Simulation summary

formula	space group	method	min(E_non-FM) − EFM [meV per magnetic atom]
Y2CoTi2N5	P-1	r²SCAN	-8